Computed values

When ZnBr2 in P-3m1, No. 164 is calculated with r2SCAN+D3(BJ) (remark: without LO-TO splitting), the top zone-centre optical mode is 198 cm^-1.